Simulation summary

## CuB₃S₄ (P2₁/m)
PBE results
unit cell volume: 239.0 Å³
number of formula units Z: 2
volume per atom: 14.94 Å³